Calculated properties

Na3Cd2PaS6 (space group C2/m) by DFT-r2SCAN → field gradient Vzz (Cd) 0.77 ×10²¹ V/m², field gradient's asymmetry (Cd) 0.05, field gradient Vzz (Pa) -3.72 ×10²¹ V/m², field gradient's asymmetry (Pa) 0.21
monoclinic LaCdB5O10 (space group P21/c) by DFT-r2SCAN → field gradient Vzz (La) -14.5 ×10²¹ V/m², field gradient's asymmetry (La) 0.64, quadrupole coupling size (La) 72.4 MHz, highest NQR line (La) 14.8 MHz, field gradient Vzz (Cd) 7.40 ×10²¹ V/m², field gradient's asymmetry (Cd) 0.75
rhombohedral Na2LiLaCl6 (space group R3) by r²SCAN+rVV10 → field gradient Vzz (Li) 0.009 ×10²¹ V/m², field gradient's asymmetry (Li) 0.00, quadrupole coupling size (Li) 0.0086 MHz, highest NQR line (Li) 0.0043 MHz, field gradient Vzz (La) 2.09 ×10²¹ V/m², field gradient's asymmetry (La) 0.00
hexagonal YMn3B2 (space group P6/mmm) by DFT-r2SCAN → field gradient Vzz (B) -0.48 ×10²¹ V/m², field gradient's asymmetry (B) 0.00, quadrupole coupling size (B) 0.475 MHz, highest NQR line (B) 0.237 MHz